Simulation summary

Formula, Symmetry, Theory, Result
trigonal tantalum heminitride, P-31m, DFT-r2SCAN, volume of the unit cell 119.5 Å³; number of formula units Z 3
ScHfAs, P4/nmm, DFT-PBEsol, conventional cell volume (6 atoms) 116.0 Å³; volume per atom 19.33 Å³
orthorhombic SrPd2AsP3, Imm2, PET-OMat-S (machine-learned potential), volume of the conventional unit cell 289.8 Å³; number of atoms in the cell 14
cubic Ir2CuPt, Fm-3m, DFT-r2SCAN, unit cell volume 224.9 Å³; number of atoms in the cell 16
cubic MgPd2Pb, Fm-3m, DFT-r2SCAN, volume of the unit cell 284.0 Å³; number of atoms in the cell 16
Y2Fe2In, Cmmm, SevenNet-l3i5 (machine-learned potential), volume of the unit cell 212.3 Å³; number of formula units Z 2
hexagonal UHfTa2C4, P63/mmc, DFT-PBE, cell volume V (Z = 2) 196.3 Å³
Ti2NbSi, Cmcm, DFT-r2SCAN, cell volume 261.0 Å³; number of formula units Z 4
orthorhombic ordered Ga0.75Al0.25P, Pmm2, DFT-r2SCAN, conventional cell volume (8 atoms) 162.7 Å³; volume per atom 20.34 Å³
Cs2LiAu3F12, R-3, DFT-r2SCAN, unit cell volume (hexagonal axes) 922.3 Å³; number of atoms in the cell 54
tetragonal Cs2N3Br, P4/mbm, DFT-PBEsol, unit cell volume 320.4 Å³; number of atoms in the cell 12; volume per atom 26.70 Å³
orthorhombic Hf2Co2Sn, Cmmm, DFT-r2SCAN, unit-cell volume 173.6 Å³; number of formula units Z 2
hexagonal terbium indate, P63cm, revPBE, cell volume (30 atoms) 444.6 Å³
monoclinic Cu2CdSiSe2S2, C2, DFT-r2SCAN, unit cell volume (16 atoms) 329.9 Å³
KMo2O4F5, Pnma, HSE06+D3, conventional cell volume (Z = 4) 703.7 Å³
hexagonal AgHgAl2O4, P-6m2, DFT-PBEsol, cell volume V 92.47 Å³; number of formula units Z 1
TiVSi2, Cmmm, DFT-PBE, conventional cell volume 110.5 Å³; number of formula units Z 2
beta-SrBr2, Fm-3m, PET-OMAD-S (machine-learned potential), unit cell volume 389.8 Å³; number of formula units Z 4
monoclinic In6AlAsP2Sb4, Cm, PET-MAD-S 1.6 (machine-learned potential), cell volume 843.1 Å³; number of formula units Z 2
bridgmanite (magnesium metasilicate), Pnma, rigid-ion Morse (force field), conventional cell volume (20 atoms) 173.7 Å³
trigonal Sr2YMn2FeO9, P3, r2SCAN+U, unit cell volume 334.5 Å³; number of formula units Z 2; volume per atom 11.15 Å³
tetragonal ZrTaN, P4/nmm, r2SCAN+rVV10, unit cell volume (6 atoms) 86.22 Å³
orthorhombic titanium triselenide, Pmmn, r2SCAN+rVV10, unit cell volume 175.8 Å³; number of atoms in the cell 8; volume per atom 21.97 Å³
monoclinic PbCdTe2, C2/m, SevenNet-0 (machine-learned potential), unit cell volume (Z = 6) 769.8 Å³